Computed values

Within r²SCAN+U+rVV10, Cs<sub>3</sub>MnBr<sub>7</sub> in P4/mbm is found to have a hole effective density of states (Nv) at 300 K of 5.9e+20 per cm³, an energy separation to the next valence band of the same spin of 0.00 eV and a magnitude of the VBM offset between spin channels of 0.02 eV. TlNiFe<sub>2</sub>Cl<sub>8</sub> in Cm was studied in r²SCAN+U+rVV10, where its hole effective density of states (Nv) at 300 K equals 8.7e+20 per cm³, its energy separation to the next valence band of the same spin equals 1.07 eV and its magnitude of the VBM offset between spin channels equals 0.85 eV. Within r²SCAN+U+rVV10, Tl<sub>2</sub>NiBr<sub>5</sub> in I4mm is found to have a hole effective density of states (Nv) at 300 K of 4.5e+19 per cm³, an energy separation to the next valence band of the same spin of 0.00 eV and a magnitude of the VBM offset between spin channels of 0.14 eV. Cs<sub>2</sub>NbF<sub>6</sub> in Cmcm was studied in DFT-r2SCAN, where its hole effective density of states (Nv) at 300 K equals 1.7e+21 per cm³ and its energy separation to the next valence band of the same spin equals 0.00 eV. Within DFT-r2SCAN, Ag<sub>3</sub>SbF<sub>12</sub> in P-1 is found to have a hole effective density of states (Nv) at 300 K of 2.2e+20 per cm³, an energy separation to the next valence band of the same spin of 0.58 eV and a magnitude of the VBM offset between spin channels of 0.17 eV. Within DFT-r2SCAN, Na<sub>3</sub>Ca<sub>2</sub>AmO<sub>6</sub> in C2/m is found to have a hole effective density of states (Nv) at 300 K of 1e+21 per cm³, an energy separation to the next valence band of the same spin of 0.00 eV and a magnitude of the VBM offset between spin channels of 1.01 eV. C6H10CuLi2O11 in P-1 was studied in r²SCAN+rVV10, where its hole effective density of states (Nv) at 300 K equals 2e+21 per cm³, its energy separation to the next valence band of the same spin equals 0.00 eV and its magnitude of the VBM offset between spin channels equals 0.01 eV. SrCo<sub>2</sub>(AsO<sub>4</sub>)<sub>2</sub> in R-3 was studied in r²SCAN+U, where its hole effective density of states (Nv) at 300 K equals 1.6e+21 per cm³, its energy separation to the next valence band of the same spin equals 0.28 eV and its magnitude of the VBM offset between spin channels equals 0.26 eV. TlSn<sub>2</sub>VCl<sub>8</sub> in P-1 was studied in r²SCAN+U+rVV10, where its hole effective density of states (Nv) at 300 K equals 1.8e+20 per cm³, its energy separation to the next valence band of the same spin equals 0.15 eV and its magnitude of the VBM offset between spin channels equals 0.22 eV. MnTiGeO6 in P42nm was studied in r²SCAN+U, where its hole effective density of states (Nv) at 300 K equals 3e+19 per cm³, its energy separation to the next valence band of the same spin equals 0.36 eV and its magnitude of the VBM offset between spin channels equals 0.08 eV. Cu2MgMn3O8 in P4332 was studied in r²SCAN+U, where its hole effective density of states (Nv) at 300 K equals 1.8e+20 per cm³, its energy separation to the next valence band of the same spin equals 0.00 eV and its magnitude of the VBM offset between spin channels equals 0.47 eV. Cs<sub>2</sub>LiV<sub>3</sub>F<sub>12</sub> in R-3 was studied in r²SCAN+U, where its hole effective density of states (Nv) at 300 K equals 7.5e+20 per cm³ and its energy separation to the next valence band of the same spin equals 0.01 eV. Within DFT-r2SCAN, Cu<sub>3</sub>(PO<sub>4</sub>)<sub>2</sub> (cupric phosphate) in P-3m1 is found to have a hole effective density of states (Nv) at 300 K of 6.9e+19 per cm³, an energy separation to the next valence band of the same spin of 0.31 eV and a magnitude of the VBM offset between spin channels of 0.27 eV. ZnCm<sub>6</sub>Si<sub>2</sub>S<sub>14</sub> in P3 was studied in DFT-r2SCAN, where its hole effective density of states (Nv) at 300 K equals 3.8e+20 per cm³, its energy separation to the next valence band of the same spin equals 0.00 eV and its magnitude of the VBM offset between spin channels equals 0.02 eV. V<sub>3</sub>O<sub>5</sub> (trivanadium pentoxide) in P2/c was studied in r²SCAN+U, where its hole effective density of states (Nv) at 300 K equals 1.1e+20 per cm³ and its energy separation to the next valence band of the same spin equals 0.00 eV. Within r²SCAN+U, Sr2Fe2O5 in Pbcm is found to have a hole effective density of states (Nv) at 300 K of 5.9e+19 per cm³, an energy separation to the next valence band of the same spin of 0.00 eV and a magnitude of the VBM offset between spin channels of 0.00 eV. Within r²SCAN+U, LiTl<sub>3</sub>Cr<sub>2</sub>Cl<sub>9</sub> in P-3m1 is found to have a hole effective density of states (Nv) at 300 K of 1.6e+20 per cm³, an energy separation to the next valence band of the same spin of 1.31 eV and a magnitude of the VBM offset between spin channels of 1.80 eV. C<sub>26</sub>H<sub>32</sub>N<sub>6</sub>NiO<sub>8</sub> in P-1 was studied in r²SCAN+rVV10, where its hole effective density of states (Nv) at 300 K equals 1.1e+20 per cm³, its energy separation to the next valence band of the same spin equals 0.32 eV and its magnitude of the VBM offset between spin channels equals 0.31 eV. Ba(PF<sub>6</sub>)<sub>2</sub> (barium hexafluorophosphate) in P1 was studied in r²SCAN+rVV10, where its hole effective density of states (Nv) at 300 K equals 4.3e+21 per cm³ and its energy separation ΔE to the next valence band equals 0.01 eV. RbCeIn<sub>2</sub>I<sub>6</sub> in R3 was studied in r²SCAN+U, where its hole effective density of states (Nv) at 300 K equals 1.7e+19 per cm³, its energy separation to the next valence band of the same spin equals 0.45 eV and its magnitude of the VBM offset between spin channels equals 0.01 eV. CoMnTeO<sub>6</sub> in P4<sub>2</sub>nm was studied in r²SCAN+U, where its hole effective density of states (Nv) at 300 K equals 2.9e+20 per cm³, its energy separation to the next valence band of the same spin equals 0.00 eV and its magnitude of the VBM offset between spin channels equals 0.04 eV. La2NiMnO6 in Fm-3m was studied in r²SCAN+U, where its hole effective density of states (Nv) at 300 K equals 2.3e+20 per cm³, its energy separation to the next valence band of the same spin equals 0.00 eV and its magnitude of the VBM offset between spin channels equals 0.75 eV. Eu2ZnNiO6 in P21/c was studied in r²SCAN+U, where its hole effective density of states (Nv) at 300 K equals 1.1e+21 per cm³, its energy separation to the next valence band of the same spin equals 0.00 eV and its magnitude of the VBM offset between spin channels equals 0.27 eV. Li3Mn(PO4)2 in C2/c was studied in r²SCAN+U, where its hole effective density of states (Nv) at 300 K equals 1.4e+20 per cm³, its energy separation to the next valence band of the same spin equals 0.04 eV and its magnitude of the VBM offset between spin channels equals 0.63 eV. Within DFT-r2SCAN, AmS<sub>2</sub>O<sub>9</sub> in P-1 is found to have a hole effective density of states (Nv) at 300 K of 7.8e+20 per cm³, an energy separation to the next valence band of the same spin of 0.06 eV and a magnitude of the VBM offset between spin channels of 0.02 eV. CsMn<sub>2</sub>F<sub>6</sub> in Imma was studied in r²SCAN+U, where its hole effective density of states (Nv) at 300 K equals 1.1e+19 per cm³ and its energy separation to the next valence band of the same spin equals 0.32 eV. Within DFT-r2SCAN, LiCdF<sub>4</sub> in P-1 is found to have a hole effective density of states (Nv) at 300 K of 3.4e+20 per cm³, an energy separation to the next valence band of the same spin of 0.00 eV and a magnitude of the VBM offset between spin channels of 0.13 eV. Within r²SCAN+U+rVV10, HgCrBr<sub>3</sub> in R-3 is found to have a hole effective density of states (Nv) at 300 K of 1.7e+19 per cm³, an energy separation to the next valence band of the same spin of 1.36 eV and a magnitude of the VBM offset between spin channels of 0.02 eV. brannerite-type manganese metavanadate in C2/m was studied in r²SCAN+U, where its hole effective density of states (Nv) at 300 K equals 4.4e+19 per cm³, its energy separation to the next valence band of the same spin equals 0.87 eV and its magnitude of the VBM offset between spin channels equals 1.71 eV. Within DFT-r2SCAN, In<sub>2</sub>CrPuO<sub>8</sub> in Cmmm is found to have a hole effective density of states (Nv) at 300 K of 6.3e+19 per cm³, an energy separation to the next valence band of the same spin of 0.60 eV and a magnitude of the VBM offset between spin channels of 1.18 eV. Within r²SCAN+U, RbCoFeF<sub>6</sub> in P-1 is found to have a hole effective density of states (Nv) at 300 K of 7e+20 per cm³, an energy separation to the next valence band of the same spin of 0.11 eV and a magnitude of the VBM offset between spin channels of 0.02 eV. Within DFT-r2SCAN, Tl<sub>4</sub>HgPu<sub>3</sub>O<sub>12</sub> in Im-3m is found to have a hole effective density of states (Nv) at 300 K of 4.1e+19 per cm³, an energy separation to the next valence band of the same spin of 0.21 eV and a magnitude of the VBM offset between spin channels of 0.79 eV.